| Formula | Space group | Case | Theory | Remark | Result |
|---|---|---|---|---|---|
| Sr2BiInS5 | Cmc21 | - | r2SCAN | - | static relative permittivity 27.1 |
| Ca5Bi3F | I4/mcm | - | r²SCAN+rVV10 | - | average on-site force constant of Ca 65 N/m; average on-site force constant of Bi 76 N/m; average on-site force constant of F 71 N/m |
| Cu2CdGeTeS3 | Cm | valence-band holes | r²SCAN+SOC | The undoped crystal's own electrons and holes change the coefficient by 10 μV/K or more up to 10¹⁸ per cm³ at 600 K and up to 10¹⁹ at 900 K, and the second set's often at heavier doping and lower temperature too. Those values, of which some even have their sign reversed, hang on the gap, and on giving electrons and holes the same relaxation time. r2SCAN usually makes a gap too narrow. HSE06 gives these bands a gap of 1.17 eV | Seebeck coefficient S at T = 900 K and doping concentration 1e+18 cm⁻³ -138 uV/K; Seebeck coefficient S at T = 900 K and doping concentration 1e+19 cm⁻³ 320 uV/K; Seebeck coefficient S at T = 900 K and doping concentration 1e+20 cm⁻³ 350 uV/K; Seebeck coefficient S at T = 900 K and doping concentration 1e+21 cm⁻³ 172 uV/K |
| YScRuAg | P4mm | - | r2SCAN | - | a 3.339 Å; c 7.135 Å; density ρ 7.156 g/cm3; mean nearest-neighbour distance 2.861 Å |